Task: estimate the GGA-PBEsol result for zinc-blende InP [F-43m] (-1% biaxial strain in the (001) plane).
Answer: density 4.804 g/cm³, mean distance to the nearest neighbour 2.539 Å, shortest distance from In to its first shell of neighbours 2.539 Å, longest distance from In to its first shell of neighbours 2.539 Å and strain normal to the (001) plane 1.105 %
In experiments on unstrained InP (zincblende, F-43m), the density is 4810 kg/m³ (298 K).

Q: What does PBEsol, harmonic give for HoAu3 [Pmmn]?
A: The top of the phonon spectrum by PBEsol is 143 cm⁻¹, the most imaginary phonon (negative, or 0 if there is none) by PBEsol is 0 cm⁻¹, the lowest optical phonon at Γ (negative if imaginary) by PBEsol is 55 cm⁻¹, the mean frequency of Au's vibrations by PBEsol is 81 cm⁻¹, the root-mean-square displacement of Au along one axis at 298 K by PBEsol is 0.094 Å and the root-mean-square displacement of Au along one axis at 0 K by PBEsol is 0.0347 Å.

Task: estimate the WC result for zinc-blende AlP [F-43m] (+1.6% biaxial strain in the (110) plane).
Answer: lowest optical phonon at the zone centre (negative if imaginary) 418.7 cm⁻¹

Task: estimate the GGA-PBEsol result for fluorite-type HgF$_{2}$.
Answer: lattice constant a 5.546 Å, density 9.291 g/cm³ and mean distance to the nearest neighbour 2.401 Å
In experiments on it, a = 5.54 Å (fluorite type).

Q: What does GGA-PBEsol give for purple plague (AuAl$_{2}$) [Fm-3m, no. 225] ((001) biaxial strain, ε = -1%)?
A: The density of states within about 0.2 eV of the Fermi level is 0.303 states/eV per atom, the mean Fermi velocity is 10.77 10⁵ m/s, the Drude plasma energy (mean over directions) is 7.680 eV, the Drude plasma energy (in the basal plane) is 7.605 eV, the Drude plasma energy (along c) is 7.827 eV and the resistivity times mean free path, ρλ (mean over directions) is 9.956 10⁻¹⁶ Ω m².

Q: What does r2SCAN+rVV10 give for AgP$_{3}$Se$_{6}$ [R3, no. 146]?
A: The formation energy is -0.1 eV per atom.

Q: What does r2SCAN+rVV10 give for KAsF$_{6}$ [R-3, no. 148]?
A: The lowest optical vibration at Γ is 60 cm⁻¹ and the highest vibration at Γ, with the longitudinal shift is 744 cm⁻¹.

Q: What does HSE give for a freestanding sheet of BiSbIBr$_{5}$ (remark: doubtful: it includes the strain energy of another functional's geometry)?
A: The energy of mixing from BiSbI6 and BiSbBr6 as such sheets is 1.219 meV/atom.